Calculated properties

| compound | space group | case | functional | remark | result | experiment |
|---|---|---|---|---|---|---|
| CsAcO2 | R3m | - | PBEsol | - | net moment 0.00 μB/atom | - |
| monoclinic Y₃Sc₂Ge₃ | Cm | - | r2SCAN | - | root-mean-square Fermi velocity 1.98 10⁵ m/s | - |
| T2-MgAl₂C₂ | - | +2% uniaxial strain along [11-20] | PBE | - | mean electron mass 0.36 m_e | - |
| monoclinic TaNb₄Sb₂Te₂ | Cm | - | PBEsol | - | mean linear thermal expansion at 300 K in the full quasi-harmonic approximation by PBEsol 8.5 10⁻⁶/K; share of the positive part of the expansion at 300 K that modes with a negative Grüneisen parameter cancel, by PBEsol 0.0 %; mismatch with 8 × 10⁻⁶/K of the mean linear thermal expansion from 300 to 1000 K by PBEsol 0.6 10⁻⁶/K | - |
| tetragonal CoIrAl₂ | P4/mmm | - | PBE | doubtful | largest spin moment on one atom 0.096 μB | - |
| cubic SrF₂ | - | +1% biaxial strain in the (110) plane | r2SCAN | - | static permittivity 6.8 | unstrained SrF2 (fluorite, Fm-3m): static permittivity 6.5 (298 K) |
| trigonal TaWGe | P3m1 | - | r2SCAN | without LO-TO splitting | top optical phonon 256 cm-1 | - |
| AgAlTe2 | I-42d | - | DD-r2SCANH with spin-orbit coupling | - | theoretical band gap 2.24 eV | band gap 2.27 eV (chalcopyrite, direct) |
| tetragonal Cs₃HgCl₅ | I4/mcm | - | r2SCAN | - | density 3.95 g/cm³; energy above competing phases 6 meV/atom; cohesive energy 2.81 eV/atom | - |
| NaLi3PdH4 | I4mm | - | r2SCAN | - | net moment 0.00 μB/atom | - |
| Hf2N2ClBr | R3m | sheet, 3 layers | LDA | - | cleavage energy 0.21 J/m2 | - |
| tetragonal Sr₂BeN₂ | I4/mmm | - | r2SCAN | - | bulk modulus 77 GPa; shear modulus 31 GPa; Young's modulus 81 GPa | - |
| monoclinic VF₄ | P2₁/c | - | r2SCAN+U | - | density 3.30 g/cm³; energy above competing phases -38 meV/atom | density 3.15 g/cm³ (293 K, pyknometry) |
| trigonal SrMg₂N₂ | P-3m1 | +1.6% biaxial strain in the (0001) plane, other dimensions held | LDA | - | hole mass (harmonic mean over directions) 0.425 m_e; energy relative to the unstrained cell 5.580 meV/atom; mean in-plane stress, positive in tension 4.008 GPa | - |
| orthorhombic Ag₂Ta₃TeS₆ | Amm2 | - | r2SCAN | - | density 7.61 g/cm³; energy above competing phases -3 meV/atom; cohesive energy 5.07 eV/atom; states at Fermi level 0.29 per eV per atom | - |
| tetragonal Ta₂CuAl₅ | P4/mmm | - | PET-OMAD-S (machine-learned potential) | without LO-TO splitting | top optical phonon 346 cm-1 | - |